First-principles data

formula  symmetry  method  remark  result
Rb$_{2}$PdBr$_{5}$  P4/mmm  HSE06  -  computed direct gap E$_{g}$^dir 0.32 eV
In2(TeO3)3  Pnma  HSE06  -  computed direct gap E$_{g}$^dir 4.36 eV; computed band-gap energy (incl. SOC) 4.29 eV; computed smallest direct gap including spin–orbit coupling (SOC) 4.31 eV
ordered MgW$_{0.5}$Mo$_{0.5}$N$_{2}$  P-6m2  HSE06  -  computed direct gap E$_{g}$^dir 2.28 eV; computed band-gap energy (incl. SOC) 1.03 eV; computed smallest direct gap including spin–orbit coupling (SOC) 2.19 eV
C$_{5}$H$_{5}$O$_{2}$N$_{3}$  P2$_{1}$/m  HSE06  -  computed direct gap E$_{g}$^dir 5.34 eV; computed band-gap energy (incl. SOC) 5.23 eV
Y$_{3}$ScO$_{6}$  R3  HSE06  -  computed direct gap E$_{g}$^dir 6.26 eV; computed band-gap energy (incl. SOC) 6.20 eV
C$_{10}$H$_{12}$Nd$_{2}$O$_{14}$  P-1  HSE06  4f levels left out  computed direct gap E$_{g}$^dir 5.48 eV
Zr$_{2}$O(AsO$_{4}$)$_{2}$  Cmce  r2SCAN0  -  computed direct gap E$_{g}$^dir 7.58 eV; volumetric mass density 4.30 g/cm3; energy relative to the most stable decomposition products 9 meV/atom
Be3P2  P213  HSE06  -  computed direct gap E$_{g}$^dir 2.38 eV
Al$_{2}$SiSe  I-42d  HSE06  -  computed direct gap E$_{g}$^dir 1.98 eV
(H5O2)2(SO4)  P-421c  r2SCAN+rVV10  -  computed direct gap E$_{g}$^dir 6.20 eV
Ra$_{2}$ZnReO$_{6}$  Fm-3m  HSE06  -  computed direct gap E$_{g}$^dir 1.27 eV
RaCo$_{2}$N$_{2}$  I4/mcm  HSE06  -  computed direct gap E$_{g}$^dir 1.40 eV
K$_{2}$MnSi$_{3}$O$_{8}$  P1  HSE06  -  computed direct gap E$_{g}$^dir 4.04 eV
KNaZnP$_{2}$O$_{7}$  P2$_{1}$/c  HSE06  -  computed direct gap E$_{g}$^dir 6.38 eV; computed band-gap energy (incl. SOC) 6.25 eV
ScWN3  R3c  r2SCAN  -  computed direct gap E$_{g}$^dir 1.86 eV; computed band-gap energy (incl. SOC) 1.70 eV
Zn4P6N12Se  I-43m  r2SCAN  -  computed direct gap E$_{g}$^dir 4.93 eV
TiFeCoGa  F-43m  HSE06  -  computed direct gap E$_{g}$^dir 1.04 eV; computed band-gap energy (incl. SOC) 1.01 eV; computed smallest direct gap including spin–orbit coupling (SOC) 1.01 eV
LiCuV4O12  C2  HSE06  -  computed direct gap E$_{g}$^dir 2.25 eV
Cu$_{3}$OF$_{5}$  Pc  HSE06  -  computed direct gap E$_{g}$^dir 2.15 eV
UY3K3Se8  R-3m  HSE06  -  computed direct gap E$_{g}$^dir 2.62 eV
C$_{4}$H$_{8}$N$_{10}$O$_{6}$  P2$_{1}$/c  HSE06  -  computed direct gap E$_{g}$^dir 4.15 eV; computed band-gap energy (incl. SOC) 4.15 eV
Y$_{2}$VO$_{4}$(AsO$_{4}$)  I-4m2  HSE06  -  computed direct gap E$_{g}$^dir 5.06 eV; computed band-gap energy (incl. SOC) 5.06 eV
Ca$_{2}$(SO$_{4}$)(OH)$_{2}$  C2/c  HSE06  -  computed direct gap E$_{g}$^dir 7.25 eV; computed band-gap energy (incl. SOC) 7.07 eV
CsAgNiF$_{5}$  Imma  r2SCAN+U  -  computed direct gap E$_{g}$^dir 0.91 eV
NaGe$_{3}$AsP$_{2}$  Pmc2$_{1}$  HSE06  -  computed direct gap E$_{g}$^dir 1.90 eV; computed band-gap energy (incl. SOC) 1.69 eV
Na$_{5}$InSe$_{4}$  Pbca  HSE06  -  computed direct gap E$_{g}$^dir 2.81 eV
molybdenum dinitride  P6$_{3}$/mmc  HSE06  -  computed direct gap E$_{g}$^dir 1.58 eV; computed band-gap energy (incl. SOC) 1.51 eV; computed smallest direct gap including spin–orbit coupling (SOC) 1.51 eV
Rb$_{3}$Tm$_{2}$BiS$_{6}$  C2/m  HSE06  4f levels left out  computed direct gap E$_{g}$^dir 3.90 eV
Ba$_{2}$Sc$_{2}$O$_{4}$(CO$_{3}$)  P-3m1  HSE06  -  computed direct gap E$_{g}$^dir 4.44 eV
C24H22CuN4O10S2  P-1  HSE06  -  computed direct gap E$_{g}$^dir 3.35 eV
BaYCl$_{5}$  C2/c  HSE06  -  computed direct gap E$_{g}$^dir 5.45 eV; computed band-gap energy (incl. SOC) 5.39 eV
Fr$_{2}$Na$_{3}$Cl$_{5}$  Immm  r2SCAN+rVV10  -  computed direct gap E$_{g}$^dir 4.69 eV; computed band-gap energy (incl. SOC) 4.62 eV; computed smallest direct gap including spin–orbit coupling (SOC) 4.62 eV